Computed values

With r²SCAN, we obtain for BaAu$_{2}$Ge$_{2}$ [I4/mmm] a cell volume (10 atoms) of 228.7 Å³.
With PBEsol, we obtain for SmFe2B2 [Fddd] a cell volume of 487.2 Å³, a number of formula units Z of 8 and a volume per atom of 12.18 Å³.
With r²SCAN+rVV10, we obtain for CdGaAsS [Pca2$_{1}$] a cell volume of 377.9 Å³ and a number of atoms in the cell of 16.
Calculations on Na2Hg2CS [P-6m2] with MACE-MPA-0 (machine-learned potential) (remark: doubtful: it relaxed to a cell whose proportions differ from the given one's by over 8%) yield a cell volume (6 atoms) of 127.9 Å³.
With HSE06, we obtain for LiLa$_{2}$SbO$_{6}$ [P2$_{1}$/c] a cell volume (Z = 2) of 257.8 Å³ and a volume per atom of 12.89 Å³.
With r²SCAN, we obtain for Li$_{2}$Hf$_{3}$N$_{4}$ [R$\bar{3}$m] a cell volume (hexagonal axes, Z = 3) of 287.0 Å³.
Calculations on CuAu-ordered CuInS2 [P-4m2] with LDA yield a cell volume (Z = 1) of 80.55 Å³.
Calculations on SrZn$_{2}$ [P6$_{3}$/mmc] with r²SCAN yield a cell volume of 266.9 Å³, a number of atoms in the cell of 12 and a volume per atom of 22.24 Å³.
With MACE-MPA-0 (machine-learned potential), we obtain for SrSnRhO$_{4}$ [I4mm] a cell volume of 195.4 Å³ and a number of atoms in the cell of 14.
Calculations on CdSe [Fm-3m] with SevenNet-0 (machine-learned potential) yield a cell volume (8 atoms) of 190.7 Å³ and a volume per atom of 23.84 Å³.
Calculations on Rb$_{2}$I$_{2}$BrCl [Cm] with HISS yield a cell volume (12 atoms) of 534.9 Å³ and a volume per atom of 44.58 Å³.
With PBEsol, we obtain for BaAg2As2 [I4/mmm] a cell volume of 225.4 Å³ and a number of formula units Z of 2.